We ran r2SCAN with HSE06 band edges on Li incorporated on the Cd sublattice (Li$_{\mathrm{Cd}}$) in AgCuCdSiSe$_4$ in I$\bar{4}$ (under the most favorable growth conditions for the defect) and found that its formation energy with Fermi level at valence band top (charge 0) is 0.78 eV and its formation energy with Fermi level at valence band top (charge -1) is 0.85 eV. When MgAlSi in Pnma is calculated with r²SCAN, the elastic constant (C11) is 112 GPa, the elastic constant (C12) is 47.7 GPa, the elastic constant (C13) is 55.3 GPa, the elastic constant (C22) is 121 GPa, the elastic constant (C23) is 58.0 GPa and the elastic constant (C33) is 111 GPa. We ran HSE on Cu incorporated on the Ba sublattice (Cu$_{\mathrm{Ba}}$) in tetragonal barium titanate in P4mm (remark: By its imaginary polar vibration the perfect crystal would distort at 0 K, and these numbers are for the undistorted form) and found that its zero phonon line (electron capture at charge +1) is 2.36 eV, its relaxation energy (electron capture at charge +1) is 1.18 eV, its mean phonon energy (electron capture at charge +1) is 74 meV, its lower bound on the Huang Rhys factor (electron capture at charge +1) is 15.9, its classical barrier to nonradiative capture (electron capture at charge +1) is 0.30 eV and its emission peak if radiative (electron capture at charge +1) is 1.19 eV. We ran r²SCAN on a neutral C interstitial in ZrBi in P213 (32-atom cell, Zr-rich) and found that its formation energy is 1.25 eV. When electrons in LiScSiO4 in Pnma is calculated with HSE06+SOC, the highest power factor over relaxation time (with a coefficient of at least 100 microvolt per K, 300 K) is 8.0 ×10¹⁰ W/(m K² s). We ran r2SCAN+U on Sr4Mn2O7 in P21/c and found that its largest spin moment within a sphere is 3.16 μB and its best other order less best altermagnet is -97 meV per magnetic atom. When Ag4In4Se5S3 in P1 (-1% biaxial strain in the (001) plane) is calculated with GGA-PBEsol, the energy relative to the unstrained cell is 1.155 meV/atom and the mean in-plane stress, positive in tension is -0.683 GPa. When SmVO4 in I41/amd is calculated with GW (G0W0 from r2SCAN) (remark: 4f levels left out), the calculated band gap is 5.25 eV. We ran Ziman's formula (on r2SCAN's electron-phonon coupling, with PBEsol's spin-orbit correction) on Y$_4$Sb$_3$Te$_5$ in Pmm2 and found that its rise of the phonon-limited resistivity with temperature at 300 K in r2SCAN, with any correction for spin-orbit coupling is 0.349 % per K. We ran r2SCAN+rVV10 on Cs$_2$BaThS$_4$ in P2/m and found that its quadrupole coupling size (Th) is 1836 MHz and its highest NQR line (Th) is 507 MHz. When Fe2Sb3 in R-3c is calculated with GGA-PBEsol, the lattice constant a is 6.360 Å, the lattice constant c is 16.04 Å, the density is 8.455 g/cm³, the mean distance to the nearest neighbour is 2.499 Å, the shortest distance from Fe to its first shell of neighbours is 2.499 Å and the longest distance from Fe to its first shell of neighbours is 2.572 Å. We ran r2SCAN+rVV10 on ordered GeSe$_{0.25}$S$_{0.75}$ in P$\bar{1}$ and found that its electron mass (normal to the ab plane) is 0.17 m_e, its electron mass (at 35° from b) is 0.66 m_e and its electron mass (at 37° from the normal to the bc plane) is 0.91 m_e.